First-principles data

C32H30Ag2N4O8 (P-1) was studied in r2SCAN+rVV10, where its field gradient Vzz (Ag) equals -22.1 ×10²¹ V/m² and its field gradient's asymmetry (Ag) equals 0.45.

Within r2SCAN+rVV10, Rh(111) on LaOBr(001) (matlockite structure) (remark: this method failed a lab check: a work of adhesion's change between two substrates) is found to have a work of separation of 0.590 J/m², a work of adhesion (at most twice the metal's surface energy) of 0.585 J/m² and a contact angle of 141 degrees.

Within HISS, Fe4RhPt (F-43m) is found to have a largest spin moment on one atom of 3.187 μB.

Within HSE06+SOC, mobile electrons in Na2C6O4Br2·4H2O (P-1) (remark: The electrons are so heavy that they may hop rather than move in bands, which the calculation assumes) is found to have a highest power factor over relaxation time (300 K) of 2.4 ×10¹⁰ W/(m K² s), a highest power factor over relaxation time (600 K) of 1.7 ×10¹⁰ W/(m K² s) and a highest power factor over relaxation time (900 K) of 1.3 ×10¹⁰ W/(m K² s).

Ba3ZnRuIrO9 (P-3m1) was studied in r2SCAN meta-GGA, where its field gradient Vzz (Ru) equals -0.85 ×10²¹ V/m², its field gradient's asymmetry (Ru) equals 0.32, its quadrupole coupling size (Ru) equals 9.40 MHz and its highest NQR line (Ru) equals 2.77 MHz.

Within r2SCAN+U, BaFeSi4O10 (P4/nmm) is found to have a magnetisation of 0.20 T.

Within r2SCAN meta-GGA, Ti4TaN4 (I4/m) is found to have a width of hyperbolic range of 0.00 eV and a mean interband ε2 from 800 to 2500 nm of 45.

Within r2SCAN meta-GGA, Au9InBi2 (P-1) is found to have a plasma frequency of 4.60 eV, a rms Fermi velocity of 7.23 ×10⁵ m/s, a resistivity times mean free path of 18.0 ×10⁻¹⁶ Ω m², a lowest plasma frequency of 4.28 eV, a highest plasma frequency of 4.92 eV and a resistivity times mean free path along best axis of 16.0 ×10⁻¹⁶ Ω m².